DFT results

r²SCAN+rVV10 gives C10H10BrClN2OS (P-1, No. 2) a heat of formation of -0.15 eV/atom. r²SCAN with HSE06 band edges predicts that H(i) in monoclinic monocalcium gallate (in the growth regime where the defect forms most readily) has a midgap formation energy of 0.20 eV. r²SCAN+U gives cupric molybdate (P21, No. 4) an altermagnetic (AM) stabilisation energy ΔE = min(E_non-AM) − min(EAM) of -2.0 meV per magnetic atom. DFT-r2SCAN predicts that Al3BC3 (P63/mmc, No. 194) has a net magnetization of 0.00 μB per atom. DFT-r2SCAN gives Cd8S2O3SeTe2 (Pmm2) a theoretical density of 5.861 g/cm^3, a mean distance to the closest neighbouring atom of 2.398 Å, an a of 4.168 Å, a cell parameter along the b axis of 8.382 Å, a unit-cell parameter c of 10.91 Å and a mean nearest-neighbour (NN) distance of sulfur for a coordination number of 4 of 2.542 Å. DFT-r2SCAN gives MgRhCuIn (F-43m, No. 216) a rhodium 4d occupation number per atom of 8.7, a Rh 4d-band center vs. EF (occupied states) of -2.24 eV, a copper 3d occupation number per atom of 9.8, a Cu 3d-band center vs. EF (occupied states) of -3.30 eV, an indium 5s occupation number per atom of 1.3 and an In 5s-band center vs. EF (occupied states) of -6.63 eV. DFT-r2SCAN gives Bi4MgO8 (P-1, No. 2) a nearest-neighbour bond length d(Mg–O) of 2.08 Å and a nearest-neighbour bond length d(Bi–O) of 2.13 Å. HSE06 + SOC gives In0.0625Al0.1875Ga0.75As/Al0.6875Ga0.3125As0.875P0.125 on GaAs(001) a CBO (second layer relative to the first layer) of 0.135 eV, a VBO (first layer relative to the second layer) of 0.358 eV, a computed band gap of the first layer of 1.456 eV and a computed band gap of the second layer of 1.949 eV. r²SCAN+rVV10 gives RbAlSe2 (Fddd, No. 70) a CBM effective mass of 0.29 m_e. DFT-r2SCAN gives Ca2IrCu3 (R-3m) a computed E_gap with SO coupling of 0.00 eV. r²SCAN+rVV10 predicts that melt-quenched amorphous Al0.5Si0.34B0.16O1.67 (remark: a learned potential made the glass) has a harmonic heat capacity at 500 K of 1.02 J/(g K) and a harmonic heat capacity at 600 K of 1.09 J/(g K). DFT-r2SCAN predicts that Pt3Zn3Ga (R-3m, No. 166) has a density of states at the Fermi level of 0.26 per eV per atom. r²SCAN+U+rVV10 gives V3OF11 (P21, No. 4) a CBM effective mass of 26.00 m_e. DFT-r2SCAN gives WNi2Ru (P4/mmm) a lightness (L*) of 84, a CIELAB a* (+ red, − green) of 2, a CIELAB b* (+ yellow, − blue) of 3 and a chroma (C*ab) of 4. r²SCAN+rVV10 predicts that Ta2Te3 (C2/m, No. 12) (at T = 300 K) has a frequency at 50% cumulative lattice thermal conductivity of 33 cm⁻¹ and a frequency at 90% cumulative lattice thermal conductivity of 83 cm⁻¹. EAM (force field) gives CsCl-type nickel monoaluminide (strained +1.5% in shear between [110] and [001]) an energy difference ΔE with respect to the unstrained lattice of 0.969 meV per atom and a shear stress τ of 1.823 GPa. revTPSS predicts that VGaSe2 (R-3m, No. 166) has a density of states within about 0.2 eV of the Fermi energy of 0.576 states/eV per atom and a ⟨vF⟩ of 4.194 10⁵ m/s. DFT-r2SCAN predicts that CmBS3 (Pna21) has an energy above the ground-state hull of 0.0 meV per atom, a cohesive energy (E_coh) of 5.15 eV/atom, a theoretical density of 5.89 g/cm^3, a M_tot of 0.00 μB per formula unit and a ΔEf with SOC of -1.368 eV/atom. r²SCAN+D4 gives LiC5O4NH8 (P1, No. 1) a G-modulus of 14 GPa and a Young modulus of 38 GPa. r²SCAN + SOC predicts that TlMnF6 (P-1, No. 2) has an orbital moment μL of Mn for spins parallel to [−0.75 1 −0.66] of -0.031 μB. r²SCAN+rVV10 with HSE06 band edges predicts that a film of cubic Na2Se(110) on tetragonal CuInSe2(110) has a VBO (film relative to the substrate) of -0.983 eV and a CBO (film relative to the substrate) of 1.22 eV. r²SCAN+U+rVV10 predicts that CdMnH2Cl8 (C2/m, No. 12) has an electric field gradient Vzz at H of 1.53 ×10²¹ V/m², an EFG asymmetry parameter η at the H site of 0.08, a magnitude of e²qQ/h at the H site of 0.106 MHz and a highest nuclear quadrupole resonance frequency of hydrogen of 0.081 MHz. r²SCAN and r²SCAN+rVV10 gives Ag2Ga2Te3Se (C2, No. 5) (remark: signs depend on the cell's orientation) an electrooptic constant r32 of -5.29 pm/V, an electrooptic constant r43 of -5.19 pm/V, an electrooptic constant r12 of 4.66 pm/V, an electrooptic constant r63 of -4.51 pm/V, an electrooptic constant r61 of 4.26 pm/V and an electrooptic constant r52 of -4.24 pm/V. r²SCAN with HSE06 band edges predicts that interstitial H in BaSi(PO4)2 (C2/m) has a transition level (+/−) above Ev of 4.45 eV and a transition level (+/−) below Ec of 2.95 eV.